WC predicts that Er2ScInO (P4/mmm) has an average DOS within approximately ±0.2 eV of the Fermi level of 6.572 states/eV per atom, a DOS spin polarization near EF of -94.89 % and a highest spin moment of any atom of 2.387 μB.

r²SCAN gives Al11Zr4Ge (Pmmm) an average interband ε₂ between 800 and 2500 nm of 26.

r²SCAN gives AlCu5Si2 (Pbam) a real part of the relative permittivity at 633 nm of -16 and an ε2 at 633 nm of 15.

r²SCAN gives Cu2CaO3 (Cmmm) a lattice constant a of 3.879 Å, a lattice constant b of 11.35 Å, a c of 3.227 Å, a calculated density of 5.032 g/cm³ and an average nearest-neighbour interatomic distance of 1.990 Å.

r²SCAN gives Zn3Pd2CoHf3 (P-62m) an unscreened plasma frequency of 2.20 eV, a root-mean-square Fermi velocity of 3.23 ×10⁵ m/s, a product of resistivity and mean free path of 33.7 ×10⁻¹⁶ Ω m², a minimum plasma frequency of 1.65 eV, a Drude plasma energy (maximum over directions) of 3.02 eV and a ρλ along the most favorable axis of 20.1 ×10⁻¹⁶ Ω m².

r²SCAN gives Y3CS2 (C2/m) a Vzz at the C nucleus of 0.07 ×10²¹ V/m² and a C quadrupolar asymmetry parameter ηQ of 0.02.

r²SCAN predicts that TiY4O4Se4 (C2/m) has a single-crystal elastic constant C11 of 120 GPa, a single-crystal elastic constant C12 of 46.2 GPa, a single-crystal elastic constant C13 of 55.9 GPa, a single-crystal elastic constant C22 of 184 GPa, a single-crystal elastic constant C23 of 41.1 GPa and a single-crystal elastic constant C33 of 148 GPa.

r²SCAN gives InCoFe2N (P4/mmm) an unscreened plasma frequency of 3.29 eV, a root-mean-square Fermi velocity of 3.34 ×10⁵ m/s, a product of resistivity and mean free path of 18.1 ×10⁻¹⁶ Ω m², a minimum plasma frequency of 2.85 eV, a Drude plasma energy (maximum over directions) of 3.50 eV and a ρλ along the most favorable axis of 15.4 ×10⁻¹⁶ Ω m².

r2SCAN + spin-orbit coupling predicts that PtMn2Se6 (C2/m) has a m_orb(Mn) for M ∥ b of 0.021 μB.

r²SCAN gives cementite-type tricobalt carbide a maximum magnetic moment on an individual atom of 1.38 μB, a magnetization of 1.27 T, an absolute value of the spin polarization at EF of 60 % and a ferromagnetic stabilization energy relative to the lowest competing magnetic order of 43 meV per magnetic atom.

r²SCAN gives tetragonal pentavanadium trisilicide an incompressibility of 208 GPa.

r2SCAN with HSE06 band edges gives a Ni3Sc/HfO2 stack (remark: a learned potential made the glass; doubtful) a barrier height ΦBp of 4.002 eV.